Within r2SCAN+rVV10, Tl2Zr(BO3)2 (P-3) is found to have a cell volume V (11 atoms) of 168.6 Å³.

Within optB88-vdW, Bi$_{2}$S$_{2}$Se (Immm) is found to have a volume of the unit cell of 315.4 Å³ and a number of atoms in the cell of 10.

Within r²SCAN, CuNiF$_{8}$ (C2) is found to have a cell volume V (Z = 4) of 445.2 Å³.

Within HSE06, Zn$_{2}$TaN$_{3}$ (Cmc2$_{1}$) is found to have a unit cell volume of 304.8 Å³, a number of atoms in the cell of 24 and a volume per atom of 12.70 Å³.

Within LDA, Ga$_{2}$Pb (Fd$\bar{3}$m) is found to have a cell volume (24 atoms) of 511.8 Å³ and a volume per atom of 21.32 Å³.

Within LDA, InSe (Pnnm) (remark: doubtful: it relaxed to a cell whose proportions differ from the given one's by over 8%) is found to have a unit cell volume (Z = 4) of 198.1 Å³.

Within PBEsol, KLi$_{2}$Sb (Pmmn) is found to have a conventional cell volume of 214.7 Å³ and a number of formula units Z of 2.

Within r²SCAN, K9NTe3 (Pm-3m) is found to have a unit cell volume of 479.2 Å³ and a number of formula units Z of 1.

Within r²SCAN, Mg$_{4}$Zr (P$\bar{6}$m2) is found to have a cell volume (10 atoms) of 223.6 Å³ and a volume per atom of 22.36 Å³.

Ag$_{8}$Cd$_{3}$ZrGe$_{4}$Te$_{12}$Se$_{4}$ (Cm) was studied in r2SCAN+rVV10, where its volume of the conventional unit cell (64 atoms) equals 1944 Å³.

Within SevenNet-0 (machine-learned potential), TiNb$_{2}$Co$_{8}$Al (Fmm2) is found to have a cell volume of 1182 Å³ and a number of formula units Z of 8.

Mg$_{4}$AlNbO$_{8}$ (F$\bar{4}$3m) was studied in LAK, where its unit-cell volume equals 587.1 Å³ and its number of atoms in the cell equals 56.

Within PBEsol, LaSO (Cmce) is found to have a unit cell volume (24 atoms) of 453.0 Å³.

Within r2SCAN+rVV10, rocksalt SnS (Fm$\bar{3}$m) is found to have a unit-cell volume (8 atoms) of 193.0 Å³.

KRuO3 (Pm-3m) was studied in HSE06, where its conventional cell volume equals 56.90 Å³, its number of formula units Z equals 1 and its volume per atom equals 11.38 Å³.

OsO$_{2}$ (Pnma) was studied in r²SCAN, where its unit-cell volume equals 124.7 Å³, its number of formula units Z equals 4 and its volume per atom equals 10.39 Å³.